We ran GGA-PBEsol on Mn8 Pt1 in I4/mmm and found that its volume of the unit cell is 196.0 Å³ and its number of formula units Z is 2.